Computed values

When KMgNpTe3 (P21/m) is calculated with r2SCAN+rVV10, the cohesive energy is 3.78 eV/atom, the mass per unit volume is 5.16 g cm⁻³ and the SOC-corrected formation energy is -1.183 eV/atom.
When trigonal Rb2LiRhH6 (P-3m1) is calculated with r2SCAN shifted to the HSE06 gap, the refractive index perpendicular to the c axis at 589 nm is 1.79 and the real part of the refractive index for E ∥ c at 589 nm is 1.85.